DFT results

Calculations on Sr2Al2SiO7 in #4 (for T = 300 K) with DFT (r2SCAN) yield a lattice contribution to the thermal conductivity along a within one grain of size 100 nm of 2.1 W/(m·K), a b-axis lattice thermal conductivity of a single 100 nm grain of 2.9 W/(m·K) and a single-grain lattice thermal conductivity κ_l (c axis, 100 nm grain) of 2.8 W/(m·K). With hybrid DFT (HSE06), we obtain for BaEr2CoO5 in #62 (remark: 4f levels left out) a calculated minimum vertical gap between the valence and conduction bands of 3.89 eV. With evGW0@r²SCAN, we obtain for K2Na2GeO4 in #12 a calculated band gap of 2.35 eV. With DFT (r2SCAN), we obtain for KVO2(SO4)·3H2O(100) in #4 (O termination above H, 2 O and S, from the bulk band edges) a surface electron affinity of 4.64 eV. With DFT (r2SCAN), we obtain for Zr2TiNb in #123 a net magnetic moment μ of 0.00 μ_B/atom. With DFT (r2SCAN), we obtain for K4Cd2PbSn in #38 a m_e* along a of 0.26 m_0, a conduction-band effective mass along b of 0.68 m_0 and a m_e*[001] of 1.9 m_0. Calculations on BiGaTi2S6 in #11 with DFT (r2SCAN) yield a K/μ of 1.68, a P-wave velocity V_P of 4.21 km s⁻¹, a transverse wave speed c_T of 2.43 km s⁻¹, a mean acoustic wave velocity of 2.69 km s⁻¹, a characteristic Debye temperature Θ of 288 K and a minimum lattice contribution to the thermal conductivity of 0.65 W/(m·K). With r²SCAN with HSE06 band edges, we obtain for H at an interstitial site in chalcopyrite magnesium germanium diphosphide an E_ZPL (hole capture, initial charge -1) of 1.22 eV and a reorganization energy for hole capture by the q = -1 defect of 0.90 eV. Calculations on the (100) face of GeS2 (germanium disulphide) in #122 with DFT (r2SCAN) yield a surface energy σ of 0.53 J m-2. Calculations on Mn13Fe2 in #113 with DFT (r2SCAN) yield a mean atomic volume of 13.7 Å3/atom. Calculations on neutral Sb on the Pd site (11-fold site) in BaPd6Sb4 in #187 (33-atom cell, μ_i = μ_i(pure element)) with DFT (PBEsol) yield an energy of formation of 1.56 eV. Calculations on Cu6CoNi in P-6m2 with rev-vdW-DF2 yield a density of electronic states g(E) within roughly 0.2 eV on either side of the Fermi level of 0.561 states/eV per atom, a near-E_F spin polarization of -27.80 % and a maximum site-projected spin moment of 1.515 Bohr magnetons. As measured, Nd3Si2S8I (C2/c) has a density of 4.405 g/cm³ (single crystal, calculated from the X-ray cell). Calculations on Nd3Si2S8I in #15 with DFT (r2SCAN) (remark: 4f levels left out) yield an energy above the convex hull of 0.0 meV per atom, a mass per unit volume of 4.29 g/cm3 and an E_form (SOC) of -1.680 eV/atom. With r²SCAN shifted to the HSE06 gap, we obtain for InOF in Fddd a n_a(589 nm) of 1.82, an index of refraction along b at a wavelength of 589 nm of 1.85 and a real part of the refractive index for E ∥ c at 589 nm of 1.84. With DFT (r2SCAN), we obtain for HoHg3 in #194 an elastic stiffness constant C11 of 91.2 GPa, an elastic stiffness constant C12 of 65.5 GPa, an elastic stiffness constant C13 of 53.9 GPa, an elastic stiffness constant C33 of 121 GPa and an elastic stiffness constant C44 of 20.9 GPa. Calculations on Nd2CuGe2O8 in Cm with r²SCAN+U yield a highest spin magnetic moment μ_spin in any atom-centred sphere with 4f moments left out of 0.67 Bohr magnetons, an average spin splitting in the highest 1 eV of occupied states of 0.012 eV, an average spin splitting in the lowest 1 eV of unoccupied states of 0.002 eV and a total energy of the lowest non-AM ordering minus that of the lowest AM ordering of -0.1 meV per magnetic atom. Calculations on Ti2AuZn in #123 with DFT (r2SCAN) yield a bulk resistivity times mean free path along the axis where the product is largest of 15.6 ×10⁻¹⁶ Ω m². Calculations on La2Pd3PtGa4 in #115 with DFT (r2SCAN) yield a mean atomic volume of 19.6 Å3/atom. With r²SCAN+rVV10, we obtain for Mg3HgTe4 in #215 an electron occupation of the 5d subshell per mercury atom of 10, a DOS-weighted average of E − E_VBM over occupied Hg 5d states of -6.25 eV, an electron occupation of the 5s subshell per tellurium atom of 1.9, a DOS-weighted average of E − E_VBM over occupied Te 5s states of -10.29 eV, an electron occupation of the 5p subshell per tellurium atom of 5.2 and a DOS-weighted average of E − E_VBM over occupied Te 5p states of -1.61 eV. Calculations on p-type transport in Cu2BeGeTe4 in #82 with r²SCAN with spin–orbit coupling (remark: The undoped crystal's own electrons and holes change the coefficient by 10 μV/K or more up to 10¹⁹ per cm³ at 300 K, up to 10²⁰ at 600 K and up to 10²⁰ at 900 K, and the second set's often at heavier doping and lower temperature too. Those values, of which some even have their sign reversed, hang on the gap, and on giving electrons and holes the same relaxation time. r2SCAN usually makes a gap too narrow. HSE06 gives these bands a gap of 0.52 eV) yield a maximum PF/τ at 300 K of 4.9 ×10¹⁰ W/(m K² s), a maximum PF/τ at 600 K of 19 ×10¹⁰ W/(m K² s) and a maximum PF/τ at 900 K of 38 ×10¹⁰ W/(m K² s). Calculations on HfTiCo2Bi2 in #6 with hybrid DFT (HSE06) yield a calculated minimum vertical gap between the valence and conduction bands of 1.17 eV, a calculated electronic band gap E_g with SOC included of 1.13 eV and a calculated min. direct gap (incl. SOC) of 1.14 eV. With r²SCAN+rVV10, we obtain for C12H15CuN3O5 in #2 an electron effective mass along a direction 18° from [1−10] of 19 m_0. Calculations on a Co dopant on a Si site in 8H-carborundum (growth environment in which the defect forms most readily, lattice site 2b (1/3, 2/3, 0.12)) with r²SCAN with HSE06 band edges yield a formation energy in the +1 charge state with the Fermi level at the valence band maximum of 2.42 eV, a formation energy in the 0 charge state with the Fermi level at the valence band maximum of 3.77 eV, a formation energy in the -1 charge state with the Fermi level at the valence band maximum of 5.56 eV and a formation energy in the -2 charge state with the Fermi level at the valence band maximum of 7.83 eV. Calculations on RuPdAs in #216 with DFT (r2SCAN) yield an interband ε_2 at 0.5 eV of 17, an interband ε_2 at 0.75 eV of 19, an interband ε_2 at 1 eV of 27, an interband ε_2 at 1.25 eV of 24, an interband ε_2 at 1.5 eV of 22 and an interband ε_2 at 2 eV of 14.